r2SCAN+U predicts that Sr$_2$FeGaO$_5$ [Cmc2$_1$] has a phonon free energy F$_{ph}$(50 K) of 57 meV atom⁻¹, a phonon free energy F$_{ph}$(100 K) of 55 meV atom⁻¹, a phonon free energy F$_{ph}$(200 K) of 44 meV atom⁻¹, a phonon free energy F$_{ph}$(298 K) of 25 meV atom⁻¹, a phonon free energy F$_{ph}$(600 K) of -72 meV atom⁻¹ and a phonon free energy F$_{ph}$(1000 K) of -256 meV atom⁻¹.
r2SCAN+U gives BaV$_2$(P$_2$O$_7$)$_2$ [P$\bar{1}$] a phonon free energy F$_{ph}$(50 K) of 93 meV atom⁻¹, a phonon free energy F$_{ph}$(100 K) of 92 meV atom⁻¹, a phonon free energy F$_{ph}$(200 K) of 85 meV atom⁻¹, a phonon free energy F$_{ph}$(298 K) of 71 meV atom⁻¹, a phonon free energy F$_{ph}$(600 K) of -1 meV atom⁻¹ and a phonon free energy F$_{ph}$(1000 K) of -148 meV atom⁻¹.
r2SCAN+rVV10 gives chalcopyrite ZnGeSb$_2$ a phonon free energy F$_{ph}$(50 K) of 26 meV atom⁻¹, a phonon free energy F$_{ph}$(100 K) of 20 meV atom⁻¹, a phonon free energy F$_{ph}$(200 K) of -3 meV atom⁻¹, a phonon free energy F$_{ph}$(298 K) of -38 meV atom⁻¹, a phonon free energy F$_{ph}$(600 K) of -188 meV atom⁻¹ and a phonon free energy F$_{ph}$(1000 K) of -446 meV atom⁻¹.
r2SCAN+rVV10 predicts that C10H8Cl2MnN2 [Pban] has a phonon free energy F$_{ph}$(50 K) of 193 meV atom⁻¹, a phonon free energy F$_{ph}$(100 K) of 192 meV atom⁻¹, a phonon free energy F$_{ph}$(200 K) of 185 meV atom⁻¹, a phonon free energy F$_{ph}$(298 K) of 175 meV atom⁻¹, a phonon free energy F$_{ph}$(600 K) of 124 meV atom⁻¹ and a phonon free energy F$_{ph}$(1000 K) of 17 meV atom⁻¹.
r2SCAN+U predicts that AlWO4 [C2/m] has a phonon free energy F$_{ph}$(50 K) of 83 meV atom⁻¹, a phonon free energy F$_{ph}$(100 K) of 82 meV atom⁻¹, a phonon free energy F$_{ph}$(200 K) of 77 meV atom⁻¹, a phonon free energy F$_{ph}$(298 K) of 66 meV atom⁻¹, a phonon free energy F$_{ph}$(600 K) of -1 meV atom⁻¹ and a phonon free energy F$_{ph}$(1000 K) of -144 meV atom⁻¹.
r2SCAN+U predicts that Zn$_2$CrV$_3$O$_8$ [R$\bar{3}$] has a phonon free energy F$_{ph}$(50 K) of 71 meV atom⁻¹, a phonon free energy F$_{ph}$(100 K) of 70 meV atom⁻¹, a phonon free energy F$_{ph}$(200 K) of 64 meV atom⁻¹, a phonon free energy F$_{ph}$(298 K) of 50 meV atom⁻¹, a phonon free energy F$_{ph}$(600 K) of -26 meV atom⁻¹ and a phonon free energy F$_{ph}$(1000 K) of -182 meV atom⁻¹.
r²SCAN gives Na$_2$S$_2$O$_7$ [P$\bar{1}$] a phonon free energy F$_{ph}$(50 K) of 89 meV atom⁻¹, a phonon free energy F$_{ph}$(100 K) of 87 meV atom⁻¹, a phonon free energy F$_{ph}$(200 K) of 76 meV atom⁻¹, a phonon free energy F$_{ph}$(298 K) of 58 meV atom⁻¹, a phonon free energy F$_{ph}$(600 K) of -27 meV atom⁻¹ and a phonon free energy F$_{ph}$(1000 K) of -191 meV atom⁻¹.
r2SCAN+rVV10 predicts that LiGa(NH$_2$)$_4$ [P2$_1$] has a phonon free energy F$_{ph}$(50 K) of 209 meV atom⁻¹, a phonon free energy F$_{ph}$(100 K) of 207 meV atom⁻¹, a phonon free energy F$_{ph}$(200 K) of 201 meV atom⁻¹, a phonon free energy F$_{ph}$(298 K) of 190 meV atom⁻¹, a phonon free energy F$_{ph}$(600 K) of 133 meV atom⁻¹ and a phonon free energy F$_{ph}$(1000 K) of 17 meV atom⁻¹.
r²SCAN predicts that Zr$_2$MoO$_4$(PO$_4$)$_2$ [Pbcn] has a phonon free energy F$_{ph}$(50 K) of 85 meV atom⁻¹, a phonon free energy F$_{ph}$(100 K) of 83 meV atom⁻¹, a phonon free energy F$_{ph}$(200 K) of 74 meV atom⁻¹, a phonon free energy F$_{ph}$(298 K) of 57 meV atom⁻¹, a phonon free energy F$_{ph}$(600 K) of -24 meV atom⁻¹ and a phonon free energy F$_{ph}$(1000 K) of -185 meV atom⁻¹.
r²SCAN predicts that kesterite-type copper zinc germanium sulfide has a phonon free energy F$_{ph}$(50 K) of 39 meV atom⁻¹, a phonon free energy F$_{ph}$(100 K) of 36 meV atom⁻¹, a phonon free energy F$_{ph}$(200 K) of 19 meV atom⁻¹, a phonon free energy F$_{ph}$(298 K) of -7 meV atom⁻¹, a phonon free energy F$_{ph}$(600 K) of -128 meV atom⁻¹ and a phonon free energy F$_{ph}$(1000 K) of -348 meV atom⁻¹.
r2SCAN+rVV10 gives AgInSiSe$_4$ [I$\bar{4}$] a phonon free energy F$_{ph}$(50 K) of 29 meV atom⁻¹, a phonon free energy F$_{ph}$(100 K) of 23 meV atom⁻¹, a phonon free energy F$_{ph}$(200 K) of -1 meV atom⁻¹, a phonon free energy F$_{ph}$(298 K) of -36 meV atom⁻¹, a phonon free energy F$_{ph}$(600 K) of -186 meV atom⁻¹ and a phonon free energy F$_{ph}$(1000 K) of -444 meV atom⁻¹.
r²SCAN predicts that CuScS$_2$ [C2/m] has a phonon free energy F$_{ph}$(50 K) of 39 meV atom⁻¹, a phonon free energy F$_{ph}$(100 K) of 36 meV atom⁻¹, a phonon free energy F$_{ph}$(200 K) of 21 meV atom⁻¹, a phonon free energy F$_{ph}$(298 K) of -4 meV atom⁻¹, a phonon free energy F$_{ph}$(600 K) of -123 meV atom⁻¹ and a phonon free energy F$_{ph}$(1000 K) of -339 meV atom⁻¹.
r²SCAN predicts that Y2O(CN2)2 [C2/c] has a phonon free energy F$_{ph}$(50 K) of 100 meV atom⁻¹, a phonon free energy F$_{ph}$(100 K) of 99 meV atom⁻¹, a phonon free energy F$_{ph}$(200 K) of 91 meV atom⁻¹, a phonon free energy F$_{ph}$(298 K) of 77 meV atom⁻¹, a phonon free energy F$_{ph}$(600 K) of 1 meV atom⁻¹ and a phonon free energy F$_{ph}$(1000 K) of -149 meV atom⁻¹.
r²SCAN gives Cu$_2$Si$_2$As$_3$P [C2] a phonon free energy F$_{ph}$(50 K) of 40 meV atom⁻¹, a phonon free energy F$_{ph}$(100 K) of 37 meV atom⁻¹, a phonon free energy F$_{ph}$(200 K) of 21 meV atom⁻¹, a phonon free energy F$_{ph}$(298 K) of -5 meV atom⁻¹, a phonon free energy F$_{ph}$(600 K) of -125 meV atom⁻¹ and a phonon free energy F$_{ph}$(1000 K) of -343 meV atom⁻¹.
r²SCAN gives Ba$_2$ZnSbO$_6$ [R$\bar{3}$m] a phonon free energy F$_{ph}$(50 K) of 51 meV atom⁻¹, a phonon free energy F$_{ph}$(100 K) of 49 meV atom⁻¹, a phonon free energy F$_{ph}$(200 K) of 35 meV atom⁻¹, a phonon free energy F$_{ph}$(298 K) of 12 meV atom⁻¹, a phonon free energy F$_{ph}$(600 K) of -96 meV atom⁻¹ and a phonon free energy F$_{ph}$(1000 K) of -297 meV atom⁻¹.
r2SCAN+U gives BaCo(SO4)2 [P-1] a phonon free energy F$_{ph}$(50 K) of 88 meV atom⁻¹, a phonon free energy F$_{ph}$(100 K) of 86 meV atom⁻¹, a phonon free energy F$_{ph}$(200 K) of 75 meV atom⁻¹, a phonon free energy F$_{ph}$(298 K) of 58 meV atom⁻¹, a phonon free energy F$_{ph}$(600 K) of -27 meV atom⁻¹ and a phonon free energy F$_{ph}$(1000 K) of -191 meV atom⁻¹.
r2SCAN+U predicts that CaTi$_4$O$_8$ [P$\bar{1}$] has a phonon free energy F$_{ph}$(50 K) of 70 meV atom⁻¹, a phonon free energy F$_{ph}$(100 K) of 69 meV atom⁻¹, a phonon free energy F$_{ph}$(200 K) of 62 meV atom⁻¹, a phonon free energy F$_{ph}$(298 K) of 48 meV atom⁻¹, a phonon free energy F$_{ph}$(600 K) of -30 meV atom⁻¹ and a phonon free energy F$_{ph}$(1000 K) of -189 meV atom⁻¹.
r²SCAN predicts that BaGa$_2$Sb$_2$O$_7$ [R32] has a phonon free energy F$_{ph}$(50 K) of 59 meV atom⁻¹, a phonon free energy F$_{ph}$(100 K) of 56 meV atom⁻¹, a phonon free energy F$_{ph}$(200 K) of 40 meV atom⁻¹, a phonon free energy F$_{ph}$(298 K) of 17 meV atom⁻¹, a phonon free energy F$_{ph}$(600 K) of -92 meV atom⁻¹ and a phonon free energy F$_{ph}$(1000 K) of -292 meV atom⁻¹.
r²SCAN gives ordered Hf$_{0.75}$Ti$_{0.25}$N [R$\bar{3}$m] a phonon free energy F$_{ph}$(50 K) of 61 meV atom⁻¹, a phonon free energy F$_{ph}$(100 K) of 60 meV atom⁻¹, a phonon free energy F$_{ph}$(200 K) of 49 meV atom⁻¹, a phonon free energy F$_{ph}$(298 K) of 31 meV atom⁻¹, a phonon free energy F$_{ph}$(600 K) of -61 meV atom⁻¹ and a phonon free energy F$_{ph}$(1000 K) of -239 meV atom⁻¹.
r²SCAN gives SmRuSi [P4/nmm] a phonon free energy F$_{ph}$(50 K) of 35 meV atom⁻¹, a phonon free energy F$_{ph}$(100 K) of 31 meV atom⁻¹, a phonon free energy F$_{ph}$(200 K) of 13 meV atom⁻¹, a phonon free energy F$_{ph}$(298 K) of -15 meV atom⁻¹, a phonon free energy F$_{ph}$(600 K) of -145 meV atom⁻¹ and a phonon free energy F$_{ph}$(1000 K) of -375 meV atom⁻¹.
r²SCAN gives half-Heusler TbNiSb [F$\bar{4}$3m] a phonon free energy F$_{ph}$(50 K) of 25 meV atom⁻¹, a phonon free energy F$_{ph}$(100 K) of 21 meV atom⁻¹, a phonon free energy F$_{ph}$(200 K) of -1 meV atom⁻¹, a phonon free energy F$_{ph}$(298 K) of -34 meV atom⁻¹, a phonon free energy F$_{ph}$(600 K) of -179 meV atom⁻¹ and a phonon free energy F$_{ph}$(1000 K) of -431 meV atom⁻¹.
r2SCAN+rVV10 predicts that GeSbS [Pnna] has a phonon free energy F$_{ph}$(50 K) of 32 meV atom⁻¹, a phonon free energy F$_{ph}$(100 K) of 27 meV atom⁻¹, a phonon free energy F$_{ph}$(200 K) of 6 meV atom⁻¹, a phonon free energy F$_{ph}$(298 K) of -26 meV atom⁻¹, a phonon free energy F$_{ph}$(600 K) of -167 meV atom⁻¹ and a phonon free energy F$_{ph}$(1000 K) of -412 meV atom⁻¹.
r2SCAN+rVV10 gives ZrSe3 [P21/m] a phonon free energy F$_{ph}$(50 K) of 28 meV atom⁻¹, a phonon free energy F$_{ph}$(100 K) of 24 meV atom⁻¹, a phonon free energy F$_{ph}$(200 K) of 3 meV atom⁻¹, a phonon free energy F$_{ph}$(298 K) of -30 meV atom⁻¹, a phonon free energy F$_{ph}$(600 K) of -171 meV atom⁻¹ and a phonon free energy F$_{ph}$(1000 K) of -418 meV atom⁻¹.
r2SCAN+U gives Cr$_3$O$_4$ [I4$_1$/amd] a phonon free energy F$_{ph}$(50 K) of 72 meV atom⁻¹, a phonon free energy F$_{ph}$(100 K) of 71 meV atom⁻¹, a phonon free energy F$_{ph}$(200 K) of 65 meV atom⁻¹, a phonon free energy F$_{ph}$(298 K) of 52 meV atom⁻¹, a phonon free energy F$_{ph}$(600 K) of -23 meV atom⁻¹ and a phonon free energy F$_{ph}$(1000 K) of -178 meV atom⁻¹.